Simulation summary

Ca2MnRh4As3 in P-4m2 by r2SCAN → total magnetic moment per atom 0.00 μB/atom
W4Al in R-3m by r2SCAN → total magnetic moment per atom 0.00 μB/atom
L12 CrPd3 by LDA → total magnetic moment per atom 0.00 μB/atom
CoRuZnGa in I-4m2 by r2SCAN → total magnetic moment per atom 0.00 μB/atom
PuO2Cl2 in Pnma by r²SCAN+U → total magnetic moment per atom 0.40 μB/atom
Bi2TeSe5 in P1 by r²SCAN+rVV10 → total magnetic moment per atom 0.00 μB/atom
Mn4Ir7Ge6 in Im-3m by r2SCAN (remark: the magnetic order is undecided) → total magnetic moment per atom 1.09 μB/atom
Ba2LaCu2VO8 in P4/mmm by r2SCAN → total magnetic moment per atom 0.00 μB/atom
YAm3Ti4O12 in P1 by r²SCAN+U → total magnetic moment per atom 0.30 μB/atom
Ta2VC2 in R-3m by r2SCAN → total magnetic moment per atom 0.00 μB/atom
Mn3Rh4Al in Pmmm by r2SCAN → total magnetic moment per atom 0.00 μB/atom
MoPt2-type VPt2 by r2SCAN → total magnetic moment per atom 0.00 μB/atom
Mn3N in Cmmm by r2SCAN → total magnetic moment per atom 0.06 μB/atom
CsKPuF6 in P-31c by r2SCAN → total magnetic moment per atom 0.44 μB/atom
SrCrSnAs2 in I4mm by r2SCAN → total magnetic moment per atom 0.00 μB/atom
Cs2Bi4Se7 in P2_1/m by r2SCAN → total magnetic moment per atom 0.00 μB/atom